Task: estimate the DFT-HSE06 result for Al1 Co7 Fe1 Ta3 in P3m1, trigonal.
Answer: unit cell volume 159.8 Å³ and number of formula units Z 1

Task: estimate the SCAN+rVV10 result for La2AsO2 in I4/mmm.
Answer: volume of the unit cell 211.6 Å³ and number of formula units Z 2

Q: What does PET-MAD-S 1.6 (machine-learned potential) give for Pb2InN in Cmcm?
A: The volume of the conventional unit cell is 376.1 Å³ and the number of atoms in the cell is 16.

Q: What does r²SCAN+rVV10 give for F6 La1 Na1 Pb1 in P3, trigonal?
A: The unit cell volume (Z = 1) is 127.7 Å³.

Q: What does DFT-r2SCAN give for Al8 Fe9 Y2 in R3̄m, rhombohedral?
A: The volume of the unit cell (hexagonal axes) is 841.3 Å³, the number of atoms in the cell is 57 and the volume per atom is 14.76 Å³.

Q: What does DFT-PBEsol give for O4 Ti1 V1 in Pmn2₁, orthorhombic?
A: The volume of the conventional unit cell is 193.1 Å³ and the number of atoms in the cell is 12.

Task: estimate the DFT-r2SCAN result for Fe1 Ge2 Tb1 in P2₁/m, monoclinic.
Answer: volume of the conventional unit cell 146.1 Å³, number of atoms in the cell 8 and volume per atom 18.26 Å³

Task: estimate the PBE+D3 result for ordered Mg₀.₅Zn₀.₅O in P3m1, trigonal.
Answer: volume of the unit cell 48.26 Å³ and number of atoms in the cell 4

Task: estimate the DFT-r2SCAN result for Fe2 Na2 O5 in P4/nmm, tetragonal.
Answer: cell volume 223.0 Å³ and number of formula units Z 2

Task: estimate the DFT-HSE06 result for Ru6 Ti5 W1 in Cmmm, orthorhombic.
Answer: cell volume 343.1 Å³, number of formula units Z 2 and volume per atom 14.29 Å³

Q: What does PET-MAD-S 1.6 (machine-learned potential) give for strontium nitride fluoride in R3̄m, rhombohedral?
A: The volume of the conventional unit cell (hexagonal axes) is 228.7 Å³ and the number of atoms in the cell is 12.

Task: estimate the RPBE result for Ag4GeCS6 in Cm.
Answer: cell volume V 639.5 Å³ and number of formula units Z 2

Q: What does r²SCAN+rVV10 give for BaYAgTe3 in Cmcm?
A: The cell volume is 769.2 Å³ and the number of formula units Z is 4.

Task: estimate the DFT-PBEsol result for I4 In2 Sr1 in C2/m, monoclinic.
Answer: volume of the conventional unit cell 575.0 Å³ and number of atoms in the cell 14

Task: estimate the DFT-r2SCAN result for As5 B8 P2 Sb1 in Pm, monoclinic.
Answer: volume of the conventional unit cell (16 atoms) 217.9 Å³ and volume per atom 13.62 Å³

Task: estimate the r²SCAN+rVV10 result for Cl2 Cs2 I4 Np1 in C2/m, monoclinic.
Answer: unit cell volume (Z = 2) 739.3 Å³ and volume per atom 41.07 Å³

Q: What does DFT (LDA) give for lutetium orthoaluminate in P2₁/m, monoclinic?
A: The unit cell volume (10 atoms) is 124.9 Å³.

Q: What does PBEsol+U give for O4 Sb1 V1 in C2, monoclinic?
A: The conventional cell volume (Z = 2) is 194.8 Å³ and the volume per atom is 16.24 Å³.

Q: What does DFT-r2SCAN give for O4 Pd1 Pt1 Ra1 in Pnma, orthorhombic?
A: The conventional cell volume is 451.9 Å³ and the number of formula units Z is 4.

Task: estimate the rVV10 result for SnCdO2 in P4mm.
Answer: unit cell volume 71.88 Å³ and number of formula units Z 1

Q: What does SevenNet-l3i5 (machine-learned potential) give for HfZrS3O in Amm2?
A: The unit cell volume is 238.6 Å³ and the number of atoms in the cell is 12.

Task: estimate the r²SCAN+rVV10 result for Cs1 Cu3 Te3 Zn1 in R3m, rhombohedral.
Answer: unit cell volume (hexagonal axes, 24 atoms) 721.4 Å³

Task: estimate the r²SCAN+rVV10 result for As1 B2 P1 S6 in R3, rhombohedral.
Answer: conventional cell volume (hexagonal axes, 30 atoms) 591.9 Å³ and volume per atom 19.73 Å³

Q: What does DFT-r2SCAN give for K2Ge(OH)6 in R-3?
A: The unit cell volume (hexagonal axes) is 436.0 Å³ and the number of formula units Z is 3.